{"formula": "orthorhombic MnS", "sg": "Cmc21, #36", "xc": "TASK", "magnetic moment [μB/formula unit]": 0.00}
{"formula": "rhombohedral CoBa3O4", "sg": "R-3c, #167", "xc": "r²SCAN", "magnetic moment [μB/formula unit]": 3.00}
{"formula": "LaYIn4", "sg": "P6/mmm", "xc": "r²SCAN", "magnetic moment [μB/formula unit]": 0.00}
{"formula": "Al2O", "sg": "P-3m1", "xc": "r²SCAN+rVV10", "magnetic moment [μB/formula unit]": 0.00}
{"formula": "zinc-blende BP", "sg": "F-43m, #216", "xc": "r²SCAN+rVV10", "magnetic moment [μB/formula unit]": 0.00}
{"formula": "orthorhombic Bi2O3", "sg": "Pnma, #62", "xc": "r²SCAN+D4", "magnetic moment [μB/formula unit]": 0.00}
{"formula": "Ir3SbTe2", "sg": "P-3m1", "xc": "r²SCAN+D4", "magnetic moment [μB/formula unit]": 0.00}
{"formula": "Cs2Pd2Hg", "sg": "R-3m", "xc": "r²SCAN+rVV10", "remark": "the magnetic order is undecided", "magnetic moment [μB/formula unit]": 0.29}
{"formula": "double perovskite YBa2SbO6", "xc": "HSE06", "magnetic moment [μB/formula unit]": 0.00}
{"formula": "orthorhombic Sc2PbSe4", "sg": "Pnma, #62", "xc": "r²SCAN+rVV10", "magnetic moment [μB/formula unit]": 0.00}
{"formula": "monoclinic TiMnLaCaO6", "sg": "Pc, #7", "xc": "r²SCAN+U", "magnetic moment [μB/formula unit]": 0.00}
{"formula": "rhombohedral Sc2Gd2Ba3O9", "sg": "R3, #146", "xc": "PBE", "magnetic moment [μB/formula unit]": 0.00}
{"formula": "tetragonal AuWNbTi", "sg": "P4/nmm, #129", "xc": "r²SCAN", "magnetic moment [μB/formula unit]": 0.00}
{"formula": "rhombohedral MnAg6Cl12", "sg": "R-3, #148", "xc": "r²SCAN+U+rVV10", "magnetic moment [μB/formula unit]": 1.09}
{"formula": "ZnPt4Ni2Pd2", "sg": "Imm2", "xc": "TM", "remark": "another spin order may be lower", "magnetic moment [μB/formula unit]": 2.41}
{"formula": "monoclinic InCs6As3", "sg": "P21/m, #11", "xc": "r²SCAN+rVV10", "magnetic moment [μB/formula unit]": 0.00}
{"formula": "rock-salt CaPo", "xc": "r²SCAN+rVV10", "magnetic moment [μB/formula unit]": 0.00}
{"formula": "orthorhombic Mn3Pt3Hf2", "sg": "Pmmm, #47", "xc": "r²SCAN", "remark": "another spin order may be lower", "magnetic moment [μB/formula unit]": 8.92}
{"formula": "monoclinic Li4Ge5O12", "sg": "C2/c, #15", "xc": "r²SCAN", "magnetic moment [μB/formula unit]": 0.00}
{"formula": "CsAl(CN2)2", "sg": "Fdd2", "xc": "r²SCAN", "magnetic moment [μB/formula unit]": 0.00}
{"formula": "BiGeTe3", "sg": "P-31m", "xc": "r²SCAN+rVV10", "magnetic moment [μB/formula unit]": 0.00}
{"formula": "Mg5Eu6C", "sg": "R-3c", "xc": "PBE+U", "remark": "another spin order may be lower", "magnetic moment [μB/formula unit]": 44.18}
{"formula": "hexagonal MnTe", "sg": "P63/mmc, #194", "xc": "PBEsol+SOC", "remark": "not the ground state", "magnetic moment [μB/formula unit]": 3.68}
{"formula": "trigonal Mg2EuSb2", "sg": "P-3m1, #164", "xc": "LAK", "remark": "in its own antiferromagnetic order", "magnetic moment [μB/formula unit]": 0.00}
{"formula": "tetragonal HgTi", "sg": "P4/nmm, #129", "xc": "r²SCAN", "magnetic moment [μB/formula unit]": 0.00}
{"formula": "full-Heusler GaNbFe2", "sg": "Fm-3m, #225", "xc": "r²SCAN", "magnetic moment [μB/formula unit]": 0.00}
{"formula": "orthorhombic WIrO5", "sg": "Pmmm, #47", "xc": "r²SCAN+rVV10", "remark": "the magnetic order is undecided", "magnetic moment [μB/formula unit]": 0.29}
{"formula": "CrAuAl2", "sg": "P4/mmm", "xc": "r²SCAN", "magnetic moment [μB/formula unit]": 0.00}
{"formula": "trigonal TiGaN2", "sg": "P3m1, #156", "xc": "r²SCAN", "magnetic moment [μB/formula unit]": 0.00}
{"formula": "Ti3IrC2", "sg": "P63/mmc", "xc": "r²SCAN", "magnetic moment [μB/formula unit]": 0.00}
{"formula": "rhombohedral PbIn6", "sg": "R-3, #148", "xc": "r²SCAN", "magnetic moment [μB/formula unit]": 0.00}
{"formula": "orthorhombic Zr2ScN3", "sg": "Pnma, #62", "xc": "r²SCAN", "magnetic moment [μB/formula unit]": 0.00}